{"formula": "MgAuZn", "sg": "No. 6", "xc": "HSE", "unit-cell volume (Z = 2) [Å³]": 101.2, "volume per atom [Å³]": 16.86}
{"formula": "Zn4OS3", "sg": "No. 215", "xc": "OFR2", "unit cell volume [Å³]": 137.6, "number of formula units Z": 1}
{"formula": "Ir2Pt2Cu3", "sg": "No. 2", "xc": "GGA-PBEsol", "unit-cell volume [Å³]": 93.61, "number of atoms in the cell": 7, "volume per atom [Å³]": 13.37}
{"formula": "InGaN2", "sg": "No. 156", "xc": "GGA-PBEsol", "unit cell volume [Å³]": 53.59, "number of atoms in the cell": 4, "volume per atom [Å³]": 13.40}
{"formula": "MgFeF4", "sg": "Cmmm", "xc": "PET-OMat-S (machine-learned potential)", "volume of the unit cell [Å³]": 145.0, "number of atoms in the cell": 12}
{"formula": "Li3LuO3", "sg": "No. 11", "xc": "r²SCAN", "conventional cell volume (Z = 2) [Å³]": 141.1, "volume per atom [Å³]": 10.08}
{"formula": "scheelite-type scandium vanadate", "xc": "r²SCAN", "unit cell volume [Å³]": 249.9, "number of formula units Z": 4, "volume per atom [Å³]": 10.41}
{"formula": "MgZnCdSnSe4", "sg": "No. 82", "xc": "MACE-MPA-0 (machine-learned potential)", "cell volume [Å³]": 477.7, "number of atoms in the cell": 16}